C2/c ferrous metasilicate clinopyroxene(110) surface
functional: r²SCAN+U
E_ads (CO, metal/metalloid ion site): -0.56 eV

Mn₅O₈ (manganese oxide) [C2/m, No. 12], (100)-oriented surface, on: cation
functional: r²SCAN+U
E_ads (CO, metal/metalloid ion site): -0.59 eV
E_ads (H₂O, metal/metalloid ion site): -0.96 eV
adsorption energy difference (CO minus H₂O) at a metal or metalloid cation site: 0.38 eV